Computed values

When SnGe7 in P-43m is calculated with r2SCAN, the Re(ε) at 633 nm is 16 and the optical dielectric constant (imaginary part, 633 nm) is 15.
We ran r2SCAN on YPdSi$_3$ in No. 107 and found that its Re(ε) at 633 nm is 0.76 and its optical dielectric constant (imaginary part, 633 nm) is 23.
When YScB4 in P6/mmm is calculated with r2SCAN, the Re(ε) at 633 nm is 6.1 and the optical dielectric constant (imaginary part, 633 nm) is 9.6.
We ran r2SCAN on BaMg$_5$In$_7$ in No. 44 and found that its Re(ε) at 633 nm is -18 and its optical dielectric constant (imaginary part, 633 nm) is 28.
We ran r2SCAN on Mg$_5$Sb$_4$ in No. 64 and found that its Re(ε) at 633 nm is 14 and its optical dielectric constant (imaginary part, 633 nm) is 19.
When Fe$_5$Pt$_4$ in No. 139 is calculated with r2SCAN, the Re(ε) at 633 nm is -2.1 and the optical dielectric constant (imaginary part, 633 nm) is 31.
We ran r2SCAN on Zr$_6$CBi in No. 148 and found that its Re(ε) at 633 nm is 4.5 and its optical dielectric constant (imaginary part, 633 nm) is 21.
When NpRu$_2$RhB$_2$ in No. 65 is calculated with r2SCAN, the Re(ε) at 633 nm is 1.6 and the optical dielectric constant (imaginary part, 633 nm) is 24.
We ran r2SCAN on Zr$_2$Cu in No. 12 and found that its Re(ε) at 633 nm is -6.7 and its optical dielectric constant (imaginary part, 633 nm) is 23.
When CoPd$_2$Al$_3$ in No. 123 is calculated with r2SCAN, the Re(ε) at 633 nm is -4.1 and the optical dielectric constant (imaginary part, 633 nm) is 6.1.
We ran r2SCAN+rVV10 on YGaBr in No. 164 and found that its Re(ε) at 633 nm is 8.3 and its optical dielectric constant (imaginary part, 633 nm) is 23.
We ran r2SCAN on Al$_2$SiO in No. 122 and found that its Re(ε) at 633 nm is 16 and its optical dielectric constant (imaginary part, 633 nm) is 17.
When TaMoGaC in P-3m1 is calculated with r2SCAN, the Re(ε) at 633 nm is 0.05 and the optical dielectric constant (imaginary part, 633 nm) is 15.
We ran r2SCAN on MgPdIn$_5$ in No. 123 and found that its Re(ε) at 633 nm is -34 and its optical dielectric constant (imaginary part, 633 nm) is 22.
We ran r2SCAN on Y$_6$Ni$_2$Te in No. 71 and found that its Re(ε) at 633 nm is -0.46 and its optical dielectric constant (imaginary part, 633 nm) is 14.
When MgHf3Ni8 in R3m is calculated with r2SCAN, the Re(ε) at 633 nm is -9.7 and the optical dielectric constant (imaginary part, 633 nm) is 24.
We ran r2SCAN on Co$_3$Sn$_2$S$_2$ in No. 166 and found that its Re(ε) at 633 nm is 9.9 and its optical dielectric constant (imaginary part, 633 nm) is 15.
We ran r2SCAN on Ca$_3$Ni$_6$GaB$_2$ in No. 166 and found that its Re(ε) at 633 nm is -4.7 and its optical dielectric constant (imaginary part, 633 nm) is 12.
When Sc2Mn3Ni in P63/mmc is calculated with r2SCAN, the Re(ε) at 633 nm is -2.2 and the optical dielectric constant (imaginary part, 633 nm) is 21.
We ran r2SCAN on V$_4$AlSn in No. 123 and found that its Re(ε) at 633 nm is 14 and its optical dielectric constant (imaginary part, 633 nm) is 25.
When La2YNi2 in P4/mbm is calculated with r2SCAN, the Re(ε) at 633 nm is -8.3 and the optical dielectric constant (imaginary part, 633 nm) is 25.
When Y4RhAl in F-43m is calculated with r2SCAN, the Re(ε) at 633 nm is 3.3 and the optical dielectric constant (imaginary part, 633 nm) is 16.
When YRhAgIn in No. 216 is calculated with r2SCAN, the Re(ε) at 633 nm is -3.8 and the optical dielectric constant (imaginary part, 633 nm) is 11.
We ran r2SCAN on YMg4In2 in P42/mnm and found that its Re(ε) at 633 nm is -9.0 and its optical dielectric constant (imaginary part, 633 nm) is 26.